formula & space group & method & result \\
\hline
Mg3ScRu2Ir2Zn4 & Cm & PBEsol & volume of the conventional unit cell (24 atoms) 354.1 Å³ \\
ScNbO₄ & Cmcm & r²SCAN & volume of the conventional unit cell (24 atoms) 286.3 Å³ \\
FePt₆Si & P4/mmm & PBEsol & unit-cell volume (8 atoms) 114.8 Å³ \\
CaMgNi4 & F-43m & r²SCAN & unit cell volume 335.0 Å³; number of atoms in the cell 24; volume per atom 13.96 Å³ \\
Co₅Ni₃ & Cmmm & r²SCAN & volume of the conventional unit cell 170.4 Å³; number of atoms in the cell 16; volume per atom 10.65 Å³ \\
PdOF₃ & C2/m & rVV10 & volume of the unit cell (20 atoms) 269.7 Å³ \\
Sr₂GeS₄ & Pnma & r²SCAN+rVV10 & conventional cell volume (28 atoms) 694.1 Å³; volume per atom 24.79 Å³ \\
PuGa₃ & P6₃/mmc & r²SCAN & conventional cell volume 155.9 Å³; number of atoms in the cell 8; volume per atom 19.49 Å³ \\
Hf2Ti3CN4 & R3m & MACE-MPA-0 (machine-learned potential) & unit cell volume (hexagonal axes) 317.7 Å³; number of formula units Z 3 \\
LuScTa₂O₈ & P2 & PBE & cell volume V 147.8 Å³; number of formula units Z 1 \\
Pd2Si & P-62m & rSCAN & unit cell volume (9 atoms) 127.3 Å³; volume per atom 14.14 Å³ \\
ferroelectric orthorhombic ZrO₂ & - & r²SCAN+rVV10 & unit cell volume 136.0 Å³; number of atoms in the cell 12; volume per atom 11.33 Å³ \\
Pu₂Rh₂In & P4/mbm & MACE-MPA-0 (machine-learned potential) & volume of the conventional unit cell 213.3 Å³; number of atoms in the cell 10; volume per atom 21.33 Å³ \\
Ag₆GaAlF₁₂ & R3̄m & PET-MAD-S 1.6 (machine-learned potential) & unit-cell volume (hexagonal axes) 834.2 Å³; number of atoms in the cell 60 \\
WMoO6 & Pmn21 & vdW-DF2 & unit cell volume 221.1 Å³; number of atoms in the cell 16 \\
TiMoCN & P4/mmm & LDA & unit-cell volume 38.25 Å³; number of formula units Z 1 \\
Ti₆GeN & R3̄m & r²SCAN & unit cell volume (hexagonal axes, Z = 3) 364.8 Å³ \\
MgTe & F4̄3m & RPBE & volume of the unit cell (Z = 4) 284.0 Å³ \\
YFe₆Sn₆ & Immm & r²SCAN & unit cell volume 1366 Å³; number of atoms in the cell 78 \\
Ti₂AlB & P6₃/mmc & MACE-MPA-0 (machine-learned potential) & conventional cell volume (Z = 2) 117.0 Å³ \\
La₄Pd₃PtP₂As₂O₄ & Fmm2 & PBEsol & volume of the conventional unit cell 1134 Å³; number of formula units Z 4; volume per atom 17.72 Å³ \\
KLi₃I₄ & I4̄2m & r²SCAN & unit cell volume 562.6 Å³; number of formula units Z 2 \\
B₃NP₂ & Imm2 & AM05 & volume of the unit cell (Z = 2) 113.9 Å³ \\
Ca₂SnPbO₆ & P4/mmm & PBEsol & cell volume V (10 atoms) 139.0 Å³ \\